First-principles data

When Fm-3m LiF(100) on Fm-3m CeO2(111) is calculated with r2SCAN+rVV10 with HSE06 band edges, the valence band offset Ev(LiF) − Ev(CeO2) is -2.47 eV and the conduction band offset Ec(LiF) − Ec(CeO2) is 5.90 eV.
When trigonal Ca2CdI6 in P-31m, no. 162 is calculated with TASK, the hole effective mass (harmonic mean over directions) is 1.071 m0.